Calculated properties

MACE-MPA-0 (machine-learned potential) gives barium titanium oxide (BaTi3O6) [P4/mmm] a unit-cell volume (Z = 1) of 123.2 Å³.
r2SCAN+rVV10 gives rubidium copper zinc telluride (RbCuZnTe2) [I-4m2] a unit cell volume (10 atoms) of 276.2 Å³.